dilithium cuprate (Li$_{2}$CuO$_{2}$) (No. 71) was studied in r²SCAN, where its net magnetisation per formula unit equals 0.00 μ_B.
Pd$_{2}$HfO$_{5}$ (No. 6) was studied in r²SCAN, where its net magnetisation per formula unit equals 0.00 μ_B.
Within r2SCAN+rVV10, rubidium hexafluoroplatinate(IV) (Rb$_{2}$PtF$_{6}$) (No. 164) is found to have a net magnetisation per formula unit of 0.00 μ_B.
Cs2RbBe2TaO6 (P-3m1) was studied in HSE06, where its net magnetisation per formula unit equals 0.00 μ_B.
Within r2SCAN+rVV10, MgZnSi2P4 (I-4) is found to have a net magnetisation per formula unit of 0.00 μ_B.
Within rVV10, VSnPtSe$_{6}$ (No. 8) (remark: another spin order may be lower) is found to have a net magnetisation per formula unit of 1.33 μ_B.
PbCu$_{2}$Pd$_{4}$O$_{8}$ (No. 139) was studied in r²SCAN, where its net magnetisation per formula unit equals 0.00 μ_B.
Within r2SCAN-L, Ca$_{3}$Mn$_{2}$O$_{5}$ (No. 71) (remark: another spin order may be lower) is found to have a net magnetisation per formula unit of 6.64 μ_B.
Within PBEsol, MgZr$_{6}$N$_{8}$ (No. 225) is found to have a net magnetisation per formula unit of 0.00 μ_B.
NbIrAs (No. 62) was studied in PBE, where its net magnetisation per formula unit equals 0.00 μ_B.
Within r²SCAN, BeIn$_{2}$O$_{4}$ (No. 62) is found to have a net magnetisation per formula unit of 0.00 μ_B.
Within r²SCAN, Sc5SeS4 (R-3m) is found to have a net magnetisation per formula unit of 0.00 μ_B.
Within HSE06, CrHfCN (No. 123) (remark: another spin order may be lower) is found to have a net magnetisation per formula unit of 2.66 μ_B.
full-Heusler Co$_{2}$MnSn was studied in optB86b-vdW, where its net magnetisation per formula unit equals 5.03 μ_B.
Ni2In-type Mn$_{2}$Sn (No. 194) was studied in PBEsol (remark: other calculations of this phase find no net moment), where its net magnetisation per formula unit equals 5.84 μ_B.
Within r²SCAN, Nb$_{2}$CrB$_{2}$ (No. 127) (remark: the magnetic order is undecided) is found to have a net magnetisation per formula unit of 0.17 μ_B.
Hf$_{2}$VS$_{3}$Se$_{3}$ (No. 156) was studied in r2SCAN+rVV10 (remark: another spin order may be lower), where its net magnetisation per formula unit equals 1.06 μ_B.
Within r²SCAN, Ba$_{3}$Bi$_{2}$Se$_{6}$ (No. 12) is found to have a net magnetisation per formula unit of 0.00 μ_B.
lithium hydrogen sulfide (LiHS) (No. 26) was studied in PBE, where its net magnetisation per formula unit equals 0.00 μ_B.
FeCo$_{4}$Al$_{5}$ (No. 123) was studied in MGGAC (remark: other calculations of this phase find no net moment), where its net magnetisation per formula unit equals 0.90 μ_B.
KGdO2 (P63/mmc) was studied in r²SCAN, where its net magnetisation per formula unit equals 0.00 μ_B.
LiCdZnInTe$_{4}$ (No. 82) was studied in r²SCAN, where its net magnetisation per formula unit equals 0.00 μ_B.
Cu2CdSnO4 (P-3m1) was studied in PBEsol+D3(BJ), where its net magnetisation per formula unit equals 0.00 μ_B.
Ag2(HF2)F5 (C2) was studied in r²SCAN, where its net magnetisation per formula unit equals 0.00 μ_B.